Computed values

berlinite AlPO4 [P3121]
functional: DFT-HSE06
cell volume (Z = 3): 240.8 Å³